compound  space group  method  bulk modulus K [GPa]
Al3N2P  Imm2  PET-OMAD-S (machine-learned potential)  142
EuMoN2  R-3m  DFT (PBE)  210